Simulation summary

Q: What does r²SCAN give for ScIn(AsO₄)₂ (space group No. 119)?
A: The strongest Raman line is 900 cm-1, the strongest Raman line percent of area is 37, the strongest Raman line efficiency is 230 ×10⁻⁹ per cm per sr, the total Raman efficiency is 630 ×10⁻⁹ per cm per sr and the mean electronic permittivity is 3.75.

Q: What does HSE06 give for Sr₄BiSbBr₂ (space group No. 10)?
A: The theoretical least direct gap is 1.34 eV, the theoretical band gap with spin-orbit coupling is 0.94 eV and the theoretical least direct gap with spin-orbit coupling is 0.94 eV.

Q: What does HSE06 give for Cs₂Mn₆GeS₅ (space group No. 42)?
A: The largest atomic moment is 4.21 μB, the magnetisation is 0.00 T and the lead of parallel spins over the best other order is -287 meV per magnetic atom.

Q: What does r2SCAN+rVV10 give for CsKIn2F6 (space group Pc)?
A: The magnetic moment is 0.00 μB/atom.

Q: What does PBEsol give for the (001) surface of V11Co (space group Immm) (6.1 Å film)?
A: The surface energy is 3.04 J/m2.

Task: estimate the vdW-DF3-opt2 result for Fe₂SiO₄ (space group No. 62) (remark: in its own antiferromagnetic order).
Answer: magnetic moment 0.00 μB/atom

Task: estimate the r²SCAN result for Ca₄Ni₃(CN)₂C (space group No. 12).
Answer: states at the Fermi level 0.40 per eV per atom

Task: estimate the r2SCAN+SOC result for the (010) facet of BaSn₅Te₆ (space group No. 12) (d_slab = 20.4 Å).
Answer: surface electron affinity 4.43 eV

Task: estimate the r²SCAN result for Mg2OsH4 (space group Cmcm).
Answer: mean Bader basin volume (Mg) 5.9 Å³, mean Bader basin volume (Os) 24.1 Å³ and mean Bader basin volume (H) 8.8 Å³

Q: What does r²SCAN give for A15 Ti₃Pt?
A: The rms displacement along one axis at 298 K (Ti) is 0.076 Å and the rms displacement along one axis at 298 K (Pt) is 0.064 Å.

Q: What does r2SCAN+rVV10 give for Hf₁₉.₄Nb₆.₇Y₄La₃.₃O₆₆.₆ glass (remark: a learned potential made the glass)?
A: The density is 7.60 g/cm³.

Task: estimate the phonons at Γ and the response to a field (r2SCAN+rVV10) result for PtS₂ (space group No. 164) (temperature: 600, bands: hse06, carriers: holes, doping: 19).
Answer: static permittivity, as AMSET was given it 16.2 and polar phonon's effective energy 40 meV

Task: estimate the r²SCAN result for Ba₂SrIrO₆ (space group No. 225).
Answer: sizes of spin moments (with spin-orbit coupling, Ir) 1.10 μB and sizes of spin moments (with spin-orbit coupling, O) 0.15 μB

Task: estimate the r2SCAN+SOC result for B20 RhGe (space group P213) (remark: The undoped crystal's own electrons and holes change the coefficient by 10 μV/K or more up to 10²¹ per cm³ at 300 K, up to 10²¹ at 600 K and up to 10²¹ at 900 K, and the second set's often at heavier doping and lower temperature too. Those values hang on the overlap, and on giving electrons and holes the same relaxation time. HSE06 gives these bands no gap).
Answer: undoped carriers of each sign (300 K) 4.6e+20 per cm³, undoped carriers of each sign (600 K) 5.9e+20 per cm³ and undoped carriers of each sign (900 K) 8e+20 per cm³

Task: estimate the r²SCAN result for Na2Si2S5 (space group Cmcm).
Answer: elastic constant (C11) 35.2 GPa, elastic constant (C12) 18.4 GPa, elastic constant (C13) 12.6 GPa, elastic constant (C22) 29.6 GPa, elastic constant (C23) 10.4 GPa and elastic constant (C33) 42.2 GPa

Task: estimate the r²SCAN result for NbP₂S₈ (space group No. 118).
Answer: energy above hull 0.0 meV/atom, cohesive energy 3.88 eV/atom and density 2.44 g/cm³

Task: estimate the r2SCAN+rVV10 result for HgZnTe2 (space group Pmn21) (remark: without LO-TO splitting).
Answer: highest zone-center phonon 180 cm-1

Task: estimate the r²SCAN result for Y₂AlSi₂ (space group No. 71).
Answer: formation energy -0.78 eV/atom

Task: estimate the r²SCAN result for TbPdSb (space group No. 194).
Answer: wavelength (dip in reflectance) 410 nm and reflectance (dip in reflectance) 38 %

Task: estimate the r2SCAN with HSE06 band edges result for V_Si in tetragonal SiS₂ (space group No. 122) (at the allowed chemical potentials that minimize its formation energy) (remark: further charges may be stable).
Answer: formation energy with Fermi level at valence band top (charge -3) 11.33 eV and formation energy with Fermi level at valence band top (charge -4) 15.14 eV

Q: What does HSE06+SOC give for In₂AlAs₃ (space group No. 119)?
A: The undoped carriers of each sign (600 K) is 2.8e+14 per cm³ and the undoped carriers of each sign (900 K) is 1.8e+16 per cm³.

Q: What does r²SCAN give for LaPd₇ (space group No. 225)?
A: The permittivity at 633 nm (ε1) is -2.7 and the permittivity at 633 nm (ε2) is 12.

Q: What does r2SCAN+U give for the (01-1) surface of Na2MnP2O7 (space group P-1) (ending in NaO over O)?
A: The tensile surface stress averaged over directions is 0.6 N/m.

Q: What does r²SCAN give for RhSiTe (space group No. 14)?
A: The elastic constant (C46) is -22.3 GPa.

Task: estimate the r2SCAN+rVV10 result for C₈H₄ClN₂OTl (space group No. 14).
Answer: energy above hull 450 meV/atom, cohesive energy 5.09 eV/atom, density 3.05 g/cm³ and formation energy with spin-orbit coupling 0.046 eV/atom

Task: estimate the PBE0 result for Sc on Hf's site next to Sc on Hf's site in HfO2 (space group Pca21).
Answer: transition level above valence band (0/-2) 1.70 eV

Q: What does r2SCAN+rVV10 give for Ca₃PdSb₂ (space group No. 62)?
A: The volume is 27.4 Å³/atom.

Task: estimate the r2SCAN with HSE06 band edges result for V_N in ThNF (space group No. 166).
Answer: emission width at 300 K (hole capture at charge +1) 0.46 eV

Task: estimate the r2SCAN+rVV10 result for YPd₃Bi₃ (space group No. 25).
Answer: magnetic moment 0.00 μB/atom

Task: estimate the r²SCAN result for CuAu2F8 (space group P21/c).
Answer: magnetic moment 0.09 μB/atom

Q: What does evGW0@r2SCAN give for Sr₂AsI (space group No. 166) ([11̄00] axis strained by +3%, remaining dimensions unchanged)?
A: The theoretical band gap is 2.72 eV.

Q: What does r²SCAN give for Na₆CdSi₂ (space group No. 12)?
A: The energy above hull is 30 meV/atom, the cohesive energy is 1.90 eV/atom and the density is 2.21 g/cm³.